Simulation summary

Within r²SCAN, In2SrBa2As3P (Cm) is found to have a cell volume of 538.0 Å³ and a number of atoms in the cell of 18. SnRa2Br3Cl3 (Pnma) was studied in HSEsol, where its cell volume equals 1121 Å³ and its number of formula units Z equals 4. Within PET-OMat-S (machine-learned potential), AlInO3 (R3c) is found to have a cell volume (hexagonal axes, 30 atoms) of 316.3 Å³. SnInAg (Ima2) was studied in PET-OMat-S (machine-learned potential), where its cell volume equals 285.1 Å³, its number of formula units Z equals 4 and its volume per atom equals 23.76 Å³. Within r²SCAN, TiCsSe2 (C2/c) is found to have a cell volume of 575.2 Å³, a number of atoms in the cell of 16 and a volume per atom of 35.95 Å³. Sc3TlN (Pm-3m) was studied in r2SCAN+rVV10, where its cell volume equals 87.45 Å³ and its number of formula units Z equals 1. Ni2RbCsCl6 (P-6m2) was studied in GGA-PBE, where its cell volume equals 272.5 Å³ and its number of formula units Z equals 1. Within HSE, Al3NiZnIrZr3 (P-6) is found to have a cell volume (9 atoms) of 151.3 Å³ and a volume per atom of 16.81 Å³. Sn2ZnFeO6 (R3) was studied in GGA-PBEsol, where its cell volume (hexagonal axes) equals 344.8 Å³ and its number of atoms in the cell equals 30. Within rSCAN, In2PAs (P-4m2) is found to have a cell volume of 108.2 Å³ and a number of formula units Z of 1. Mn2K3O8 (R-3m) was studied in r2SCAN+U, where its cell volume (hexagonal axes, 39 atoms) equals 600.6 Å³. Cl3F (Cmc2_1) was studied in r2SCAN+D3(BJ), where its cell volume (16 atoms) equals 385.6 Å³ and its volume per atom equals 24.10 Å³. Within HSE06+D3, CuNCO (P2_1/m) is found to have a cell volume of 116.2 Å³, a number of atoms in the cell of 8 and a volume per atom of 14.53 Å³. Sc2Pd3S6 (I-43m) was studied in r2SCAN+rVV10, where its cell volume (Z = 4) equals 1019 Å³ and its volume per atom equals 23.17 Å³. Within GGA-PBE, Ni4Tb3Ge4 (Immm) is found to have a cell volume (22 atoms) of 373.6 Å³ and a volume per atom of 16.98 Å³. Within r²SCAN, Ruddlesden-Popper Sr2HfO4 (I4/mmm) is found to have a cell volume of 212.3 Å³ and a number of atoms in the cell of 14. SnF3 (R-3) was studied in GGA-PBE, where its cell volume (hexagonal axes) equals 490.8 Å³ and its number of atoms in the cell equals 24. AlGa2InO6 (Cm) was studied in r²SCAN, where its cell volume (20 atoms) equals 221.0 Å³. Within r²SCAN, Na2VOF5 (P1) is found to have a cell volume (Z = 1) of 139.9 Å³ and a volume per atom of 15.54 Å³. Ge2Sb2S5 (Cm) was studied in PET-MAD-S 1.6 (machine-learned potential), where its cell volume equals 450.7 Å³ and its number of atoms in the cell equals 18. cesium hexafluorobismuthate (R-3) was studied in r2SCAN+rVV10, where its cell volume (hexagonal axes, 24 atoms) equals 425.3 Å³ and its volume per atom equals 17.72 Å³. silver(I,III) oxide (C2/m) was studied in rev-vdW-DF2, where its cell volume equals 106.6 Å³ and its number of atoms in the cell equals 8. Within r²SCAN, lutetium tantalate (P4/nbm) is found to have a cell volume (12 atoms) of 139.9 Å³. Within EAM (force field), L12 NiFe3 is found to have a cell volume (4 atoms) of 46.39 Å³ and a volume per atom of 11.60 Å³. Within PET-OMAD-S (machine-learned potential), Nb9Ta2 (C2/m) is found to have a cell volume (22 atoms) of 386.4 Å³. NdFeO3 (Pnma) was studied in r2SCAN+rVV10, where its cell volume (20 atoms) equals 235.2 Å³ and its volume per atom equals 11.76 Å³. Within r²SCAN, Zr7Sr2O16 (R-3) is found to have a cell volume (hexagonal axes) of 957.0 Å³, a number of atoms in the cell of 75 and a volume per atom of 12.76 Å³. Ga3In3Sb5As (Pm) was studied in PET-MAD-S 1.6 (machine-learned potential), where its cell volume (Z = 2) equals 776.9 Å³. luzonite Ga3AlAs4 (P-43m) was studied in GGA-PBE, where its cell volume (8 atoms) equals 191.1 Å³. ZrHfCd2O6 (I4/m) was studied in GGA-PBE, where its cell volume equals 264.0 Å³ and its number of formula units Z equals 2. Within SCAN, Ga2TeS (P4/mmm) is found to have a cell volume (4 atoms) of 86.12 Å³. Within PBE+U, CoKCs2F5 (P4/mbm) is found to have a cell volume (Z = 2) of 416.3 Å³ and a volume per atom of 23.13 Å³.